Calculated properties

rock-salt magnesium monoxide / DFT (PBEsol) / unit cell volume: 75.04 Å³ / number of atoms in the cell: 8